{"formula": "spinel CoCr2O4", "sg": "Fd-3m", "xc": "r2SCAN+U", "Co-projected mean phonon frequency [cm-1]": 214, "Cr-projected mean phonon frequency [cm-1]": 332, "O-projected mean phonon frequency [cm-1]": 492}
{"formula": "modified spinel magnesium orthosilicate", "case": "As_Si, 1 in 4", "xc": "DFT-r2SCAN", "remark": "doubtful: two programs disagree under PBEsol", "substitution energy [eV]": 6.47}
{"formula": "C5H10N2Te2", "sg": "#15", "case": "at 4 GPa", "xc": "r2SCAN+D4", "remark": "doubtful: the cell isn't fully relaxed", "electron effective mass m* [m0]": 1.18}
{"formula": "PdAu2Bi2", "sg": "#12", "xc": "DFT-r2SCAN", "ρ [g/cc]": 13.8}
{"formula": "Mn(H2SO4)2(HSO4)2", "sg": "#14", "xc": "r2SCAN+U+rVV10", "shear modulus G [GPa]": 14.5, "modulus of elasticity in tension [GPa]": 35.7, "transverse contraction ratio": 0.23, "ρ [g/cc]": 2.53, "bulk modulus of elasticity [GPa]": 19.1, "AU": 1.4}
{"formula": "HfZr5Ni3", "sg": "#69", "xc": "DFT-r2SCAN", "ΔHf [eV per atom]": -0.31}
{"formula": "K3GaS3", "sg": "#14", "xc": "r2SCAN+rVV10", "zz component of the Ga electric-field-gradient tensor in its principal axis system [×10²¹ V/m²]": 5.58, "Ga-site field-gradient asymmetry parameter": 0.66, "size of the Ga NMR quadrupolar coupling CQ [MHz]": 23.1, "highest nuclear quadrupole resonance frequency of gallium [MHz]": 12.3}
{"formula": "Mg8Cu2Al4Si7", "sg": "#6", "xc": "DFT-r2SCAN", "average volume of magnesium atoms by Bader partitioning [Å³]": 6.4, "average volume of copper atoms by Bader partitioning [Å³]": 19.2, "average volume of aluminum atoms by Bader partitioning [Å³]": 10.5, "average volume of silicon atoms by Bader partitioning [Å³]": 34.1}
{"formula": "YbMgSn", "sg": "#189", "case": "conduction electrons", "xc": "r2SCAN with spin–orbit coupling", "remark": "The undoped crystal's own electrons and holes change the coefficient by 10 μV/K or more up to 10²⁰ per cm³ at 300 K, up to 10²¹ at 600 K and up to 10²¹ at 900 K, and the second set's often at heavier doping and lower temperature too. Those values hang on the overlap, and on giving electrons and holes the same relaxation time. r2SCAN can close a real gap", "maximum PF/τ at 300 K [×10¹⁰ W/(m K² s)]": 42, "maximum PF/τ at 600 K [×10¹⁰ W/(m K² s)]": 86, "maximum PF/τ at 900 K [×10¹⁰ W/(m K² s)]": 82}
{"formula": "Ca2Ru5Ga9", "sg": "#139", "xc": "DFT-r2SCAN", "intensity reflection coefficient at 450 nm [%]": 45, "intensity reflection coefficient at 550 nm [%]": 53, "intensity reflection coefficient at 633 nm [%]": 51, "intensity reflection coefficient at 650 nm [%]": 51}
{"formula": "(20-21)-oriented ScHf surface", "sg": "#187", "xc": "DFT-r2SCAN", "E_surf [J/m^2]": 1.64}
{"formula": "Zn4GaAl", "sg": "Pmmm", "xc": "DFT-r2SCAN", "width of the energy range where the principal components of Re ε differ in sign [eV]": 0.00, "mean imaginary part of the interband dielectric function from 800 to 2500 nm": 50}